Pd2CuRb2S4 (Fmmm, no. 69) by r²SCAN+rVV10 => unit cell volume (Z = 12) 2567 Å³
BaO (F-43m, no. 216) by PET-OMAD-S (machine-learned potential) => unit cell volume (Z = 4) 205.5 Å³, volume per atom 25.69 Å³